tetragonal Mo3Cr5 (space group No. 123); MACE-MPA-0 (machine-learned potential); volume 13.4 Å³/atom
orthorhombic SrVO2(SeO3)F (space group No. 61), O on the F site (O_F); r²SCAN with HSE06 band edges; transition level above valence band (+1/-1) 1.90 eV; transition level below conduction band (+1/-1) 2.58 eV
monoclinic Tl3BSe3 (space group No. 11); r²SCAN+rVV10; isochoric specific heat at 298 K 0.186 J/(g K)
trigonal KYHgCl6 (space group No. 163); r²SCAN+rVV10; field gradient Vzz (K) -0.078 ×10²¹ V/m²; field gradient's asymmetry (K) 0.00; quadrupole coupling size (K) 0.114 MHz; highest NQR line (K) 0.057 MHz; field gradient's asymmetry (Y) 0.00
monoclinic C2H12CuN8O8 (space group No. 15); r²SCAN+rVV10; mean Bader basin volume (Cu) 10.4 Å³; mean Bader basin volume (C) 6.8 Å³; mean Bader basin volume (O) 15.0 Å³; mean Bader basin volume (N) 10.6 Å³; mean Bader basin volume (H) 3.3 Å³
orthorhombic Ba3ThSe7 (space group No. 44), T = 600 K; r²SCAN+rVV10; median free path (heat carriers) 11 nm; median speed (heat carriers) 1.6 km/s; median lifetime (heat carriers) 5.5 ps
tetragonal Nb2TiNi (space group No. 99); MACE-MPA-0 (machine-learned potential); lowest optical phonon at the zone centre (negative if imaginary) 96.72 cm⁻¹
amorphous Si89La11 oxynitride with 65% N; r²SCAN+rVV10 (remark: a learned potential made the glass); harmonic heat capacity (100 K) 0.175 J/(g K); harmonic heat capacity (150 K) 0.298 J/(g K); harmonic heat capacity (200 K) 0.408 J/(g K); harmonic heat capacity (250 K) 0.504 J/(g K); harmonic heat capacity (300 K) 0.584 J/(g K); harmonic heat capacity (400 K) 0.703 J/(g K)
Sr3MgIn3 (space group C2/m); r²SCAN; elastic constant (C46) 2.1 GPa
monoclinic Ti2Te3S (space group No. 6); r²SCAN+rVV10; volume 25.8 Å³/atom
Cu3Au-type Pt3Cd, ε_biax = +1.6% in the (001) plane, all other strains zero; LDA; lowest optical phonon at the zone centre (negative if imaginary) 103.3 cm⁻¹
monoclinic CoPO4 (space group No. 14); r²SCAN+U; energy above hull 72 meV/atom; density 3.08 g/cm³
hexagonal Mn3C (space group No. 182); r²SCAN; field gradient Vzz (Mn) -7.68 ×10²¹ V/m²; field gradient's asymmetry (Mn) 0.33; quadrupole coupling size (Mn) 61.3 MHz; highest NQR line (Mn) 18.0 MHz; field gradient Vzz (C) -0.38 ×10²¹ V/m²; field gradient's asymmetry (C) 0.78
trigonal CsKTeSe (space group No. 156), using the CsRbTeSe cell parameters; rSCAN; calculated smallest direct gap 1.290 eV
orthorhombic LaFeSe3 (space group No. 62), nonmagnetic calculation; BEEF-vdW; density of states within about 0.4 eV of the Fermi level 1.173 states/eV per atom
kyanite (Al2SiO5), interstitial H atom (H_i); HSE06; transition level above valence band (+1/-1) 4.90 eV; transition level below conduction band (+1/-1) 2.82 eV